KNaGeF₆ [F4̄3m] (-1% biaxial strain in the (001) plane) was studied in GW (G₀W₀@PBE), where its calculated bandgap equals 10.41 eV.

Within DFT (PBEsol), NiCuAl₃ [P3m1] is found to have a lowest zone-centre optic mode frequency (negative when imaginary) of 166.5 1/cm, an e-ph resistivity at 300 K (I ∥ ab) of 4.491 micro-ohm cm, a c-axis resistivity due to electron-phonon scattering at 300 K of 6.093 micro-ohm cm, a total EPC strength λ of 0.146 and a conduction-electron mean free path at 300 K of 30.52 nm.